Calculated properties

Within r2SCAN+U, NaMnC2O6 (P-1) (remark: without scattering by spins) is found to have a κL along a at 300 K (BTE, r2SCAN+U) of 8.44 W/m·K, a lattice thermal conductivity along the b axis at 300 K (BTE, r2SCAN+U) of 5.48 W/m·K, a κL along c at 300 K (r2SCAN+U, phonon BTE) of 3.23 W/m·K, a maximum directional κL at 300 K from the r2SCAN+U phonon Boltzmann transport equation of 8.45 W/m·K and an average lattice thermal conductivity of the isotopically pure crystal at 300 K (BTE, r2SCAN+U) of 5.15 W/m·K. Nb3Ag2 (Fmmm) was studied in MS1, where its density of electronic states g(E) within roughly 0.4 eV on either side of the Fermi level equals 0.621 states/eV per atom. Within HSE06, CrZnKTe3 (P21/m) is found to have a calculated energy band gap of 0.8 eV. MnN4H8Cl2 (C2/m) was studied in HSE06, where its lattice parameter a equals 9.107 Å, its lattice constant b equals 8.290 Å and its c-axis length equals 4.307 Å. Within r2SCAN with HSE06 band edges, Ce on La's site in La3AgSiS7 (P63) (in the growth that favours it most) is found to have a midgap formation energy of 0.02 eV. SnAlCuSe4 (I-4) was studied in HSE06+SOC, where its Seebeck coefficient S of the undoped material at 900 K equals -440 μV/K. Within r2SCAN+rVV10 shifted to the HSE06 gap, TlK2CsBr4 (P2/m) is found to have a n (λ = 589 nm, E nearly ⊥ bc) of 1.79, a b-axis refractive index at 589 nm of 1.79 and a refractive index at 9° from [001] at a wavelength of 589 nm of 1.81. MoW2TlO8 (P-3m1) was studied in r2SCAN+U, where its E_hull equals 26 meV per atom and its crystal density equals 6.05 g/cm^3. Within r²SCAN, a (001) slab of Nb2ScO6 (P21/c) (terminated by O over Nb) is found to have a mean in-plane tensile surface stress of -1.3 N/m. Within r²SCAN, Cu2Sr2TeO6Br2 (P21/c) is found to have an AFM ordering temperature (TN) of 56 K, a mean-field estimate of the ordering temperature of 156 K, a Weiss temperature θW of -144 K, a spin wave (SW) bandwidth WSW of 90 meV and a maximum magnon velocity of 30 km s⁻¹. Au8Ag2Ge (P4/mmm) was studied in r²SCAN, where its formation enthalpy equals 0.0 eV per atom. IrRbCsF6 (P312) was studied in r²SCAN, where its mh* (∥ c) equals 44 m_0. Within r2SCAN+U, Zr2CrBa3O9 (C2/m) is found to have a K/G of 1.59, a longitudinal wave velocity of 6.93 km s⁻¹, a sound velocity vT (shear mode) of 4.06 km s⁻¹, a mean sound speed of 4.50 km s⁻¹, a Debye characteristic temperature of 558 K and a minimum lattice thermal conductivity of 1.5 W/m·K. Zn4Y (I4/mmm) was studied in r²SCAN (remark: metallic, and in good metals electrons carry most of the heat), where its K/G equals 2.55, its longitudinal wave velocity equals 4.45 km s⁻¹, its sound velocity vT (shear mode) equals 2.26 km s⁻¹, its mean sound speed equals 2.53 km s⁻¹, its Debye characteristic temperature equals 289 K and its minimum lattice thermal conductivity equals 0.73 W/m·K. Within r2SCAN with HSE06 band edges, a C-on-P substitution in Cd2GeSiP4 (I-4) (in the growth that favours it most) is found to have a midgap formation energy of 2.01 eV. Within r2SCAN+rVV10, NbFeSb (110) [F-43m] on AlInN2 (100) [Pmc21] [wurtzite (11-20)] is found to have a W_sep of 2.25 J m-2, a minimum distance across the interface d_min of 2.06 Å and an interface dipole barrier of -0.05 eV.